DFT results

Within r2SCAN+rVV10, vanadium selenide (V3Se5) (#12) is found to have a largest atomic moment of 1.88 μB, a size of the spin polarisation at Fermi level of 98 % and a lead of parallel spins over the best other order of 13 meV per magnetic atom.
Within r²SCAN, intermetallic HfMn (#227) (remark: the magnetic order is undecided) is found to have a largest atomic moment of 3.18 μB, a magnetisation of 0.00 T and a size of the spin polarisation at Fermi level of 2 %.
Within r2SCAN+U, gallium vanadium oxide (Ga2V4O11) (#2) (remark: the magnetic order is undecided) is found to have a largest atomic moment of 0.83 μB, a magnetisation of 0.27 T and a lead of parallel spins over the best other order of 0.0 meV per magnetic atom.
Mn3SiSe5 (P21) was studied in r2SCAN+rVV10, where its largest atomic moment equals 4.39 μB, its magnetisation equals 0.00 T and its lead of parallel spins over the best other order equals -111 meV per magnetic atom.
Sm3InS (Pnma) was studied in r2SCAN+rVV10 (remark: 4f moments left out; the magnetic order is undecided), where its largest atomic moment equals 0.10 μB, its magnetisation equals 0.08 T and its size of the spin polarisation at Fermi level equals 19 %.
intermetallic CaMo (#63) was studied in r²SCAN, where its largest atomic moment equals 0.14 μB, its magnetisation equals 0.00 T, its size of the spin polarisation at Fermi level equals 8 % and its lead of parallel spins over the best other order equals 177 meV per magnetic atom.
manganese nitride (Mn3N) (#182) was studied in r²SCAN, where its largest atomic moment equals 3.14 μB, its magnetisation equals 0.00 T, its size of the spin polarisation at Fermi level equals 0.00 % and its lead of parallel spins over the best other order equals -102 meV per magnetic atom.
Within r2SCAN+U+rVV10, iron iridium bromide (FeIrBr6) (#163) is found to have a largest atomic moment of 3.98 μB, a magnetisation of 0.00 T and a lead of parallel spins over the best other order of -9 meV per magnetic atom.
GaCrSe2 (R-3m) was studied in r²SCAN (remark: the magnetic order is undecided), where its largest atomic moment equals 3.11 μB, its magnetisation equals 0.44 T, its size of the spin polarisation at Fermi level equals 86 % and its lead of parallel spins over the best other order equals 0.0 meV per magnetic atom.
monoclinic VO2 (#14) was studied in r2SCAN+U, where its largest atomic moment equals 0.82 μB, its magnetisation equals 0.39 T and its lead of parallel spins over the best other order equals 17 meV per magnetic atom.
Within r²SCAN, intermetallic CaYMg (#129) is found to have a largest atomic moment of 0.23 μB, a magnetisation of 0.00 T, a size of the spin polarisation at Fermi level of 0.00 % and a lead of parallel spins over the best other order of -10 meV per magnetic atom.
gadolinium niobium oxide (GdNbO3) (#29) was studied in r²SCAN, where its largest atomic moment equals 6.83 μB, its magnetisation equals 0.00 T and its lead of parallel spins over the best other order equals -4 meV per magnetic atom.
Within r²SCAN, europium iridium germanide (EuIr2Ge2) (#139) (remark: the magnetic order is undecided) is found to have a largest atomic moment of 6.74 μB, a magnetisation of 0.88 T, a size of the spin polarisation at Fermi level of 46 % and a lead of parallel spins over the best other order of 4 meV per magnetic atom.
Within r²SCAN, cobalt vanadium tungsten nitride (CoVWN4) (#51) is found to have a largest atomic moment of 0.72 μB, a magnetisation of 0.35 T, a size of the spin polarisation at Fermi level of 60 % and a lead of parallel spins over the best other order of 10 meV per magnetic atom.
intermetallic Hf5Ga3 (#193) was studied in r²SCAN (remark: the magnetic order is undecided), where its largest atomic moment equals 0.15 μB, its magnetisation equals 0.06 T, its size of the spin polarisation at Fermi level equals 0.00 % and its lead of parallel spins over the best other order equals 1 meV per magnetic atom.
Within r²SCAN, cobalt boride (Co6B) (#125) is found to have a largest atomic moment of 2.01 μB, a magnetisation of 1.69 T, a size of the spin polarisation at Fermi level of 53 % and a lead of parallel spins over the best other order of 10 meV per magnetic atom.